formula	space group	method	result
lead tetraborate	Pmn2_1	LDA	volume of the conventional unit cell (24 atoms) 199.0 Å³; volume per atom 8.290 Å³
ZrPtS2Se2	Pm	PBE+D3(BJ)	unit cell volume 125.5 Å³; number of formula units Z 1